First-principles data

| compound | symmetry | method | result |
|---|---|---|---|
| elemental silicon-XII | - | Stillinger-Weber (force field) | unit-cell volume (hexagonal axes, 24 atoms) 431.9 Å³ |
| Al3P2As | I-4m2 | GFN1-xTB (tight binding) | conventional cell volume (12 atoms) 257.6 Å³ |
| cubic caesium tin iodide | - | DFT (r2SCAN) | unit cell volume 240.8 Å³; number of formula units Z 1 |
| Pu3CeP4 | Cmmm | DFT (r2SCAN) | volume of the unit cell 383.2 Å³; number of atoms in the cell 16; volume per atom 23.95 Å³ |
| HfTi2Te6 | P-31c | rev-vdW-DF2 | unit cell volume (Z = 2) 497.1 Å³; volume per atom 27.62 Å³ |
| silicon(IV) fluoride | C2/c | DFT (LDA) | volume of the unit cell (20 atoms) 214.7 Å³; volume per atom 10.74 Å³ |
| Sc2YH3I6 | Cm | HSE06+D3(BJ) | unit-cell volume (Z = 2) 553.5 Å³ |
| rock-salt yttrium(III) nitride | - | hybrid DFT (HSE06) | volume of the unit cell 116.3 Å³; number of atoms in the cell 8 |
| ThI2F2 | R-3m | r2SCAN+rVV10 | unit cell volume (hexagonal axes, 15 atoms) 441.8 Å³ |
| gallium(III) antimonide | - | DFT (LDA) | volume of the conventional unit cell (8 atoms) 220.9 Å³; volume per atom 27.62 Å³ |
| TaNb3Mo4 | Pmmm | HSE12s | volume of the unit cell 131.4 Å³; number of atoms in the cell 8 |
| Ga2SeS | P-6m2 | DFT (LDA) | unit cell volume 178.0 Å³; number of formula units Z 2; volume per atom 22.25 Å³ |